Formula	Symmetry	Functional	Remark	Result
MnNi3	P63/mmc	DFT-r2SCAN	-	reflectance (450 nm) 57 %; reflectance (550 nm) 59 %; reflectance (633 nm) 59 %; reflectance (650 nm) 59 %
jamesonite (Pb4FeSb6S14)	-	PBE+U	it relaxed far from the starting structure	spin moment of Fe 3.46 μB